{"compound": "Cd2As3I", "space_group": "C2/c, #15", "system": "temp. 600 K", "method": "r²SCAN+rVV10", "median free path (heat carriers) [nm]": 24, "median speed (heat carriers) [km/s]": 1.7, "median lifetime (heat carriers) [ps]": 13}
{"compound": "radium nickel hydride RaNiH6", "space_group": "R-3m, #166", "method": "r²SCAN shifted to the HSE06 gap", "refractive index at long wavelengths": 2.03, "electronic permittivity": 4.13, "refractive index at 589 nm": 2.12, "birefringence at long wavelengths": 0.011, "birefringence at 589 nm": 0.015, "Abbe number": 14}
{"compound": "X2 oxyorthosilicate-structured Y2SiO5(001)–W(110) interface", "method": "r²SCAN+rVV10", "remark": "this method failed a lab check: a work of adhesion's change between two substrates", "work of separation [J/m²]": 1.46, "work of adhesion (at most twice the metal's surface energy) [J/m²]": 1.46, "contact angle [degrees]": 129}
{"compound": "La2CoCrO6", "space_group": "P21/c", "system": "at 300 K", "method": "r²SCAN+U", "median free path (heat carriers) [nm]": 42, "median speed (heat carriers) [km/s]": 3.2, "median lifetime (heat carriers) [ps]": 12}
{"compound": "lanthanum tantalum oxide La3TaO7", "space_group": "P-1, #2", "system": "temp. 600 K", "method": "r2SCAN", "frequency below which heat is carried (50%) [cm-1]": 56, "frequency below which heat is carried (90%) [cm-1]": 204}
{"compound": "NaAlF4(010) (Cmcm)/In2O3(110) (Ia-3) stack", "method": "r²SCAN+rVV10", "work of separation [J/m²]": 1.13, "shortest distance across [Å]": 2.21, "interface dipole [eV]": -1.06}
{"compound": "SrB12H12 (strontium closo-dodecaborate)", "space_group": "P31c, #159", "system": "temp. 600 K", "method": "r2SCAN", "median speed (heat carriers) [km/s]": 2.5}
{"compound": "barium antimonide Ba2Sb3", "space_group": "P21/c, #14", "system": "neutral Sb-site vacancy, 4e (0.41, 0.71, 0.67), Sb-rich environment", "method": "r²SCAN+rVV10", "unrelaxed formation energy [eV]": 1.54, "change of net moment [μB]": 1}
{"compound": "amorphous La2O3", "system": "Cr on La's site, mean over sites", "method": "r2SCAN", "remark": "the same calculation in HSE06 failed its lab check; a learned potential made the glass", "transition level above valence band (+3/+2) [eV]": 0.55, "transition level above valence band (+2/+1) [eV]": 1.10, "transition level above valence band (+1/0) [eV]": 1.90, "transition level above valence band (0/-1) [eV]": 2.63}
{"compound": "magnesium cadmium telluride MgCdTe2", "space_group": "P-4m2, #115", "system": "(112) facet", "method": "r²SCAN+rVV10", "surface ionization energy [eV]": 5.84}
{"compound": "intermetallic Ca3Au4Zn2", "space_group": "C2/m, #12", "method": "r2SCAN", "interband ε2 (3 eV)": 6.2, "interband ε2 (5 eV)": 5.3}
{"compound": "intermetallic Ba2Sr8Ca", "space_group": "C2/m, #12", "method": "r2SCAN", "cohesive energy [eV/atom]": 1.86, "density [g/cm³]": 2.71}